{"formula": "PdPt3", "sg": "I4/mmm", "case": "same cell size and shape as PdCu3", "xc": "PBEsol+DMFT", "electronic heat capacity coefficient γ [mJ/(mol K²)]": 12.608}
{"formula": "Fe4Ga", "sg": "I4/m", "xc": "PBEsol+DMFT", "electronic heat capacity coefficient γ [mJ/(mol K²)]": 106.75}
{"formula": "VPt3Zn2", "sg": "P4/mmm", "xc": "PBEsol+DMFT", "electronic heat capacity coefficient γ [mJ/(mol K²)]": 9.600}
{"formula": "Ru2C", "sg": "Pnnm", "case": "same cell size and shape as Co2C", "xc": "PBEsol+DMFT", "electronic heat capacity coefficient γ [mJ/(mol K²)]": 6.678}
{"formula": "Ti2TaMoS8", "sg": "Pmm2", "xc": "PBEsol+DMFT", "electronic heat capacity coefficient γ [mJ/(mol K²)]": 5.51}
{"formula": "Sr3ZrTiRuO9", "sg": "Amm2", "xc": "PBEsol+DMFT", "electronic heat capacity coefficient γ [mJ/(mol K²)]": 67.76}
{"formula": "TiNbC", "sg": "R-3m", "xc": "PBEsol+DMFT", "electronic heat capacity coefficient γ [mJ/(mol K²)]": 4.704}
{"formula": "NbFeP", "sg": "Pnma", "case": "(010) surface, 7.1 Å film", "xc": "PBEsol+DMFT", "electronic heat capacity coefficient γ [mJ/(mol K²)]": 10.002}